{"formula": "LuYS3", "sg": "Imm2", "xc": "r2SCAN+rVV10", "m*_DOS,e [m₀]": 0.56, "smallest principal value of the conduction-band effective mass tensor [m₀]": 0.25, "electron effective mass in the heaviest direction [m₀]": 1.50, "vertical energy gap from the conduction band edge to the next band up [eV]": 1.82, "valence-band DOS effective mass [m₀]": 0.64, "minimum eigenvalue of the hole effective-mass tensor [m₀]": 0.33}